Calculated properties

At the r²SCAN level, rhombohedral Cu2ZnO4 (R3m, no. 160) shows a cell volume V (hexagonal axes) of 425.9 Å³, a number of atoms in the cell of 42 and a volume per atom of 10.14 Å³. According to PBEsol, tetragonal HfSc3Pd2Au6 (I4mm, no. 107) has a cell volume V (24 atoms) of 419.8 Å³.